[r2SCAN+rVV10] hexagonal Rb2W3Mo3S6 (#174): density = 6.51 g/cm³, energy above competing phases = 29 meV/atom, cohesive energy = 5.36 eV/atom
[r2SCAN] monoclinic LiAgF4 (#15): net magnetic moment = 0.0 μB per atom